BaPdAs2 [Cmcm]
functional: HSE06 + spin-orbit coupling
intrinsic Seebeck coefficient along the a axis at 300 K: 14 uV/K
intrinsic Seebeck coefficient along the a axis at 600 K: 29 uV/K
intrinsic Seebeck coefficient along the a axis at 900 K: 31 uV/K
intrinsic b-axis thermopower at 300 K: -6 uV/K
intrinsic b-axis thermopower at 600 K: -6 uV/K
intrinsic b-axis thermopower at 900 K: -4 uV/K

YSi₁₋ₓGaₓ (x = 0.767) [#63], randomly mixed alloy
functional: r2SCAN meta-GGA
mixing enthalpy ΔH_mix: -9.2 meV/atom
interaction parameter of mixing Ω_mix: -0.103 eV per shared site
net spin moment m_s: 0.14 μ_B/atom
ρ: 5.29 g cm⁻³
relative volume deviation from Vegard's law: -0.1 %